{"compound": "monoclinic Mn4CoSb4", "space_group": "C2/m", "method": "DFT-r2SCAN", "volume of the unit cell (Z = 2) [Å³]": 355.5, "volume per atom [Å³]": 19.75}
{"compound": "cubic Ta3S", "space_group": "Pm-3n", "method": "DFT-r2SCAN", "cell volume V [Å³]": 131.1, "number of atoms in the cell": 8, "volume per atom [Å³]": 16.39}
{"compound": "tetragonal NaMnP", "space_group": "P4/nmm", "method": "SevenNet-0 (machine-learned potential)", "unit-cell volume (Z = 2) [Å³]": 102.4, "volume per atom [Å³]": 17.07}
{"compound": "monoclinic RbCuCoF7", "space_group": "P2_1", "method": "r2SCAN+U", "unit cell volume (Z = 2) [Å³]": 271.0, "volume per atom [Å³]": 13.55}
{"compound": "monoclinic Tl4As2O7", "space_group": "C2/c", "method": "r2SCAN+rVV10", "volume of the unit cell (Z = 4) [Å³]": 910.0, "volume per atom [Å³]": 17.50}
{"compound": "orthorhombic Ba2SnSe3F2", "space_group": "Pnma", "method": "r2SCAN+rVV10", "unit cell volume [Å³]": 809.9, "number of atoms in the cell": 32}
{"compound": "tetragonal SnMgO2", "space_group": "P4mm", "method": "rev-vdW-DF2", "unit cell volume (4 atoms) [Å³]": 71.82, "volume per atom [Å³]": 17.95}
{"compound": "orthorhombic Y3Au3Ag3Al2Ga", "space_group": "Imm2", "method": "DFT-PBEsol", "unit cell volume (24 atoms) [Å³]": 457.7}